Calculated properties

potassium nitrate-III / HSE06 / unit cell volume (hexagonal axes): 241.5 Å³ / number of atoms in the cell: 15 / volume per atom: 16.10 Å³
tetragonal Cu4NiAl5 [P4/mmm] / r2SCAN / unit cell volume: 126.4 Å³ / number of atoms in the cell: 10
trigonal NaAlTe2 [P3m1] / BLYP / unit cell volume: 151.4 Å³ / number of formula units Z: 1
tetragonal Ti6RuCu [I4/mmm] / PET-MAD-S 1.6 (machine-learned potential) / unit cell volume (Z = 2): 252.5 Å³ / volume per atom: 15.78 Å³
RbAuH2S2 [Pm] / SevenNet-l3i5+D3(BJ) (machine-learned potential) (remark: doubtful: it relaxed to a cell whose proportions differ from the given one's by over 8%) / unit cell volume: 123.6 Å³ / number of atoms in the cell: 6
SiAs4Se8 [F-43m] / HSE06+D3 / unit cell volume: 1240 Å³ / number of formula units Z: 4
tetragonal CuAuInAlTe4 [I-4] / r2SCAN / unit cell volume (Z = 2): 482.3 Å³
monoclinic PbSi7 [Pm] / MACE-MPA-0 (machine-learned potential) / unit cell volume: 180.1 Å³ / number of atoms in the cell: 8 / volume per atom: 22.51 Å³
RbCoVO4 [Pna21] / PBE+U / unit cell volume (28 atoms): 506.2 Å³
tetragonal Nb5Cu2 [I4/mmm] / HSE06 / unit cell volume (14 atoms): 229.0 Å³
trigonal Cd3ZnSe2Te2 [P3m1] / Stillinger-Weber (force field) / unit cell volume: 233.2 Å³ / number of atoms in the cell: 8
rhombohedral La2FeZnO6 [R-3] / r2SCAN (remark: doubtful) / unit cell volume (hexagonal axes): 357.8 Å³ / number of formula units Z: 3
orthorhombic BeHg3TeS3 [Amm2] / PET-OMat-S (machine-learned potential) / unit cell volume: 410.7 Å³ / number of formula units Z: 2 / volume per atom: 25.67 Å³
olivine-type lithium lutetium silicate / r2SCAN / unit cell volume: 323.7 Å³ / number of formula units Z: 4
rhombohedral Ti2CN [R-3m] / r2SCAN / unit cell volume (hexagonal axes, 12 atoms): 117.5 Å³
3R-copper indium oxide / AM05 / unit cell volume (hexagonal axes, Z = 3): 167.5 Å³
monoclinic Ga4Ru3O12 [P21/c] / r2SCAN / unit cell volume: 763.0 Å³ / number of atoms in the cell: 76 / volume per atom: 10.04 Å³
tetragonal Pt3HgIn2 [P4/mmm] / LDA / unit cell volume: 102.1 Å³ / number of atoms in the cell: 6
rhombohedral ordered PbSe0.8Te0.2 [R-3m] / HISS / unit cell volume (hexagonal axes): 902.3 Å³ / number of atoms in the cell: 30 / volume per atom: 30.08 Å³
monoclinic Rb2Lu4Cu4S9 [C2/m] / r2SCANh / unit cell volume (38 atoms): 795.7 Å³
hexagonal K5NaSe3 [P-62m] / PBE / unit cell volume (9 atoms): 339.3 Å³
cubic perovskite cesium cadmium bromide [Pm-3m] / PBEsol / unit cell volume: 164.2 Å³ / number of formula units Z: 1 / volume per atom: 32.85 Å³
monoclinic Hf3CoGa3 [C2/m] / PET-OMat-S (machine-learned potential) / unit cell volume: 489.7 Å³ / number of atoms in the cell: 28 / volume per atom: 17.49 Å³
rock-salt scandium monosulfide / PBE / unit cell volume (8 atoms): 142.4 Å³